Simulation summary

With r²SCAN, we obtain for SrRh2Zn3 [P6/mmm, hexagonal] an energy above the convex hull of 0.0 meV atom⁻¹, an atomization energy per atom of 3.31 eV per atom, a DOS at EF of 0.22 per eV per atom, a bare electronic specific heat coefficient γ of 3.12 mJ/(mol K²) and a mass density of 7.61 g/cm³.

Calculations on Cu2S [P21, monoclinic] with r²SCAN yield an energy above the convex hull of 34 meV atom⁻¹, an atomization energy per atom of 3.77 eV per atom, a DOS at EF of 0.014 per eV per atom, a bare electronic specific heat coefficient γ of 0.09 mJ/(mol K²) and a mass density of 5.39 g/cm³. Measurements on Cu2S (chalcocite, orthorhombic) find a density of 5.6 g/cm³. Measurements on Cu2S (phase not stated) find a cohesive energy of 3.55 eV per atom (heats of formation).